Simulation summary

Compound; Symmetry; Functional; Result
Cs1 S4 Tl1 W1; P2_1/m; r2SCAN+rVV10; elastic constant C46 0.7 GPa
As1 Ba6 Bi1 Sb2; P2_1/c; r2SCAN+rVV10; "elastic constant C11 37.4 GPa; elastic constant C12 23.0 GPa; elastic constant C13 16.4 GPa; elastic constant C22 55.1 GPa; elastic constant C23 17.4 GPa; elastic constant C33 26.8 GPa"
As1 Ba2 Bi1 Ge1; P2_1/m; r2SCAN+rVV10; "elastic constant C11 30.8 GPa; elastic constant C12 20.5 GPa; elastic constant C13 16.5 GPa; elastic constant C22 47.7 GPa; elastic constant C23 30.7 GPa; elastic constant C33 49.3 GPa"
Ag4 Al3 Zn2; C2/m; r2SCAN meta-GGA; elastic constant C46 5.4 GPa
Au4 Hf1 Mg1; C2/m; r2SCAN meta-GGA; "elastic constant C44 78.0 GPa; elastic constant C55 50.2 GPa; elastic constant C66 62.2 GPa; elastic constant C15 4.9 GPa; elastic constant C25 -4.9 GPa; elastic constant C35 24.4 GPa"
Ag3 I1 S1; R3; r2SCAN meta-GGA; "elastic constant C11 68.7 GPa; elastic constant C12 43.4 GPa; elastic constant C13 36.6 GPa; elastic constant C33 58.8 GPa; elastic constant C44 8.6 GPa; elastic constant C14 0.5 GPa"
Cu1 Np1 Rb1 S3; Cmcm; r2SCAN meta-GGA; "elastic constant C11 96.2 GPa; elastic constant C12 18.0 GPa; elastic constant C13 14.6 GPa; elastic constant C22 40.9 GPa; elastic constant C23 16.0 GPa; elastic constant C33 122 GPa"
As1 Nb1; I4_1md; r2SCAN meta-GGA; "elastic constant C11 293 GPa; elastic constant C12 139 GPa; elastic constant C13 114 GPa; elastic constant C33 239 GPa; elastic constant C44 92.4 GPa; elastic constant C66 171 GPa"
P1 Rh1 Zr1; Pnma; r2SCAN meta-GGA; "elastic constant C44 118 GPa; elastic constant C55 117 GPa; elastic constant C66 127 GPa"
Cu3TaTe3S; R3m; r2SCAN+rVV10 and r2SCAN; "elastic constant C11 85.7 GPa; elastic constant C12 28.3 GPa; elastic constant C13 20.1 GPa; elastic constant C33 62.9 GPa; elastic constant C44 24.2 GPa; elastic constant C14 1.2 GPa"
La1 N1 P1 Rh1; P4/nmm; r2SCAN meta-GGA; "elastic constant C11 243 GPa; elastic constant C12 115 GPa; elastic constant C13 114 GPa; elastic constant C33 345 GPa; elastic constant C44 83.0 GPa; elastic constant C66 108 GPa"
Ba2 Cu1 O6 W1; C2/m; r2SCAN meta-GGA; elastic constant C46 -5.4 GPa